Simulation summary

Compound; Symmetry; Case; Theory; Remark; Result
ZrCoIrSn; F-43m; -; r²SCAN; -; "occupation n_5s per Sn atom 1.3; occupied Sn 5s band centre relative to E_F -9.16 eV; occupation n_5p per Sn atom 3.0; occupied Sn 5p band centre relative to E_F -4.39 eV"
BaCu2F8; C2; -; r²SCAN; -; B_0 31 GPa
YRu2Ga2B; P4/mmm; gold dopant on a ruthenium site, site fraction 1/8; vdW-DF3-opt1; doubtful: it includes the strain energy of another functional's geometry; ΔE_sub 1.72 eV
LaF3; P63/mmc; -; r²SCAN; has imaginary modes; "largest imaginary phonon frequency -104 cm⁻¹; maximum phonon frequency 462 cm⁻¹; maximum ω_LO(Γ) 462 cm⁻¹"
AgCuAl2S4; I-42m; -; mTASK; -; electron effective mass 0.29 m₀
MnAu6Ag2; C2/m; -; GGA-PBEsol; without LO-TO splitting; highest-frequency Γ mode without LO–TO splitting 167 cm⁻¹
La2ZrS5; Pnma; hole-type charge carriers; r2SCAN+SOC; -; "thermopower at 900 K for a doping level of 1e+18 cm⁻³ 618 uV/K; thermopower at 900 K for a doping level of 1e+19 cm⁻³ 422 uV/K; thermopower at 900 K for a doping level of 1e+20 cm⁻³ 238 uV/K; thermopower at 900 K for a doping level of 1e+21 cm⁻³ 103 uV/K"
Ba2CaPd3O6; Fmmm; O vacancy, site 32p at 0.19 0.12 0.4; r2SCAN with HSE06 band edges; further charges may be stable; "(0/−1) acceptor level above the valence band 2.10 eV; (0/−1) acceptor level below the conduction band 0.96 eV; (−1/−2) double acceptor level above the valence band 2.70 eV; (−1/−2) double acceptor level below the conduction band 0.36 eV"